* rock-salt indium nitride (No. 225): r2SCAN volume of the conventional unit cell 100.9 Å³, number of atoms in the cell 8, volume per atom 12.61 Å³
* cubic ScVMnOs (No. 216): SevenNet-0 (machine-learned potential) volume of the conventional unit cell (Z = 4) 236.6 Å³
* monoclinic KEuGeS4 (No. 4): r2SCAN volume of the conventional unit cell (Z = 2) 370.9 Å³
* rock-salt strontium sulfide (No. 225): PBEsol volume of the conventional unit cell 212.8 Å³, number of atoms in the cell 8, volume per atom 26.60 Å³
* orthorhombic CaPdGa2 (No. 63): r2SCAN volume of the conventional unit cell (Z = 4) 303.4 Å³, volume per atom 18.96 Å³
* monoclinic CsCrO3F (cesium fluorochromate) (No. 9): HSE06+D3 volume of the conventional unit cell 461.0 Å³, number of formula units Z 4
* orthorhombic CoP (cobalt monophosphide) (No. 62): r²SCAN+D3 volume of the conventional unit cell 88.88 Å³, number of formula units Z 4, volume per atom 11.11 Å³
* HfAg5 (P4/mmm): MACE-MPA-0 (machine-learned potential) volume of the conventional unit cell 112.1 Å³, number of atoms in the cell 6
* rhombohedral Sc2Cr3O12 (scandium chromate) (No. 148): r2SCAN volume of the conventional unit cell (hexagonal axes, Z = 6) 1743 Å³
* monoclinic Sr2Mn3NiAs4 (No. 12): r2SCAN volume of the conventional unit cell (40 atoms) 879.6 Å³
* orthorhombic HfTiTa2Si2 (No. 42): r2SCAN volume of the conventional unit cell 412.0 Å³, number of formula units Z 4
* Cd2Zn2Se3Te (Pmm2): PBE volume of the conventional unit cell (8 atoms) 223.8 Å³
* Hf4PdPtNi2Si4 (Pm): r2SCAN volume of the conventional unit cell (Z = 1) 206.5 Å³
* monoclinic NbVB8 (No. 12): PBEsol (remark: doubtful: it relaxed to a cell whose proportions differ from the given one's by over 8%) volume of the conventional unit cell (20 atoms) 167.4 Å³, volume per atom 8.369 Å³
* hexagonal GaSe (gallium selenide) (No. 194): r²SCAN-L volume of the conventional unit cell (4 atoms) 101.0 Å³, volume per atom 25.26 Å³
* trigonal Bi3Te2Se (No. 156): GFN1-xTB (tight binding) volume of the conventional unit cell (Z = 2) 354.1 Å³